P63/mmc La(0001) on Pbcn CaB2O4(001) was studied in r2SCAN+rVV10 (remark: this method failed a lab check: work of separation), where its ideal work of separation equals 0.60 J/m². Within DFT-r2SCAN, Fe1 Ga1 Ni1 [P3m1] is found to have a modulus of elasticity in shear of 72.6 GPa, a modulus of elasticity of 191 GPa, a Poisson coefficient of 0.31, a calculated density of 8.58 g/cm³, a B of 170 GPa and a universal anisotropy factor A_U of 2.1.